Simulation summary

| formula | theory | net moment per formula unit [μB] |
|---|---|---|
| Magnéli phase V₅O₉ | DFT (r2SCAN) | 7.0 |